1. trigonal MgInAlS₄ (space group P3m1): r²SCAN+rVV10 K0 41 GPa
2. monoclinic K₃MnO₃ (space group P2₁/c): r2SCAN meta-GGA K0 43 GPa
3. orthorhombic SrAg₂AlSe₄ (space group I222): r²SCAN+rVV10 K0 52 GPa
4. Zr3O (space group R-3c): r2SCAN meta-GGA K0 139 GPa